According to r2SCAN meta-GGA, orthorhombic LaNiRh (No. 74) has a stiffness coefficient c11 of 183 GPa, a stiffness coefficient c12 of 92.6 GPa, a stiffness coefficient c13 of 125 GPa, a stiffness coefficient c22 of 184 GPa, a stiffness coefficient c23 of 102 GPa and a stiffness coefficient c33 of 155 GPa.
At the r2SCAN meta-GGA level, Ba6RhPtAg (P-31c) shows a n(Ag 4d) per atom summed over filled states of 9.9 and a centre of gravity of the occupied Ag 4d states with respect to the Fermi energy of -4.90 eV.
At the DFT-LDA level, hexagonal Zr2SnP (No. 194) (remark: doubtful: it includes the strain energy of another functional's geometry) shows a formation energy of -1.08 eV/atom.
According to r2SCAN meta-GGA, orthorhombic AgGaTeSe (No. 24) has a lattice contribution to the thermal conductivity at 300 K, maximized over direction (Boltzmann equation, r2SCAN functional) of 0.77 W m-1 K-1.
According to r2SCAN meta-GGA, tetragonal TiNi14Cu (No. 123) has a density of electronic states at εF of 1.11 per eV per atom.
According to r2SCAN+rVV10, Cs2GaSb2 (Pnma) has an electron DOS mass mde of 1.1 m₀, a conduction-band effective DOS at 300 K of 2.9e+19 cm^-3, an energy separation between the two lowest conduction bands of 0.02 eV, a mh of 1.3 m₀, a hole density-of-states effective mass of 2.4 m₀ and an effective density of states in the valence band at 300 K of 9.1e+19 cm^-3.
At the r2SCAN+U level, rhombohedral Ag7CrF12 (No. 148) shows a n(Ag 4d) per atom summed over filled states of 9.7, a centre of gravity of the occupied Ag 4d states with respect to the Fermi energy of -1.95 eV, a n(Cr 3d) per atom summed over filled states of 3.9, a centre of gravity of the occupied Cr 3d states with respect to the Fermi energy of -2.70 eV, a n(F 2p) per atom summed over filled states of 5.7 and a centre of gravity of the occupied F 2p states with respect to the Fermi energy of -4.03 eV.
According to r2SCAN meta-GGA, tetragonal ScAgSn2 (No. 123) has a real part ε1 of the complex permittivity for 633 nm light of -8.5 and an ε″(633 nm) of 25.
At the r2SCAN+U level, triclinic Ba2Cu2CrF12 (No. 2) shows a formation energy of -2.99 eV/atom.
According to r2SCAN with HSE06 band edges, a native aluminum interstitial in chalcopyrite silver aluminum sulfide (at the chemical potential limit most favorable to the defect) has a charge-state +2 formation energy (EF at the VB maximum) of 0.74 eV, a charge-state +1 formation energy (EF at the VB maximum) of 2.29 eV, a charge-state 0 formation energy (EF at the VB maximum) of 4.80 eV, a charge-state -1 formation energy (EF at the VB maximum) of 7.35 eV and a charge-state -2 formation energy (EF at the VB maximum) of 11.23 eV.
At the r2SCAN meta-GGA level, tetragonal LaNiB4 (No. 139) shows a 5d-projected local density of states at the Fermi level per eV per lanthanum atom of 0.54, a 4f-projected local density of states at the Fermi level per eV per lanthanum atom of 0.086, a 3d-projected local density of states at the Fermi level per eV per nickel atom of 0.83 and a 2p-projected local density of states at the Fermi level per eV per boron atom of 0.19.
At the r2SCAN+rVV10 with HSE06 band edges level, ZnGeAs2(100) covered by MgGeAs2(100), coincidence cell 2 (remark: not checked against measurements) shows a barrier height for holes going from MgGeAs2 to ZnGeAs2 of -0.41 eV and a barrier height for electrons going from ZnGeAs2 to MgGeAs2 of 0.08 eV.
At the HSE06 hybrid DFT level, rhombohedral ZnAlAsS (No. 160) shows a calculated band gap of 2.27 eV.
At the HSE06 hybrid DFT level, rhombohedral Sc3Zr2N4 (No. 166) shows a DOS within ~0.2 eV of EF of 0.241 states/eV per atom.
At the r2SCAN meta-GGA level, Ba2PtSn (P21/m) shows a density of electronic states at εF of 0.095 per eV per atom.
At the GGA-PBEsol level, BeTe (F-43m) (-1.5% uniaxial strain along [001]) shows a calculated band gap of 1.61 eV. Measurements on unstrained BeTe (F-43m) find a band gap of 2.8 eV (indirect).
At the r2SCAN+U level, LaNp4O12 (P-1) shows a magnetic moment of 0.00 Bohr magnetons per atom.
At the r2SCAN meta-GGA level, tetragonal Sr2Mg2GeSi (No. 99) shows a mean atomic volume of 26.0 Å³ per atom.
According to r2SCAN meta-GGA, monoclinic Ba2CuZnSb2F14 (No. 15) has a dNN(Cu–F) of 1.87 Å, a dNN(Zn–F) of 1.90 Å, a dNN(Sb–F) of 2.02 Å and a dNN(Ba–F) of 2.55 Å.
At the r2SCAN meta-GGA level, tetragonal MoGa5 (No. 87) shows a magnetic moment of 0.00 Bohr magnetons per atom.
According to r2SCAN with spin–orbit coupling, orthorhombic MgMnZn6 (No. 25) has a spin magnetization μ₀M of 0.38 T.
At the r2SCAN meta-GGA level, tetragonal Au2In(110) surface (No. 139) (Au2In termination above Au2In) shows a mean in-plane tensile surface stress of 2.5 N/m.
At the r2SCAN meta-GGA level, tetragonal FeNiGa2 (No. 123) shows a mean atomic volume of 12.2 Å³ per atom.
At the r2SCAN meta-GGA level, triclinic Au5In4Ge (No. 1) shows a bulk modulus of 75 GPa.
At the r2SCAN+D4 level, triclinic Sb3AsN4O4 (No. 1) shows a harmonic average of the effective mass of holes over crystal directions of 2.473 m₀.
At the r2SCAN meta-GGA level, substitutional gallium on the hafnium site next to substitutional tungsten on the hafnium site in HZO (HfZrO4) (No. 7) (chemically ordered alloy) (remark: a level of Ga_Hf–W_Hf may be missing) shows a double donor level (+1/+2) above Ev of -0.01 eV, a donor level (0/+1) above Ev of 2.72 eV, an acceptor level (-1/0) above Ev of 3.13 eV and a double acceptor level (-2/-1) above Ev of 4.08 eV.
At the r2SCAN+U level, orthorhombic MnCr2SbO8 (No. 65) shows a logarithmic volume derivative of the magnetic moment of 0.57 and a hydrostatic bulk modulus of 228 GPa.
At the GGA-PBEsol level, orthorhombic La2ZrNbGe2 (No. 71) shows a bulk modulus of 70 GPa.
According to r2SCAN+rVV10, monoclinic TlCaGeCl5 (No. 15) has an EFG tensor eigenvalue Vzz for Ge of -5.41 ×10²¹ V/m², a ηQ(Ge) of 0.22, a magnitude of e²qQ/h at the Ge site of 25.6 MHz and a highest nuclear quadrupole resonance frequency of germanium of 4.26 MHz.
According to r2SCANh, of the electrons alone, at long wavelengths, monoclinic K2CdSnTeSeS2 (No. 9) has a linear birefringence of 0.216 and an index of refraction of 2.113.
At the r2SCAN meta-GGA level, cubic SrLaCoH6(110) surface (No. 216) (film thickness 7.7 Å) shows a DOS within ~0.2 eV of EF of 0.191 states/eV per atom, an electron spin polarization in an energy window around EF of 98.88 % and a largest on-site spin moment of 1.324 Bohr magnetons.
At the HSE06 hybrid DFT level, U2N3 (Ia-3) shows a calculated direct band gap of 0.45 eV.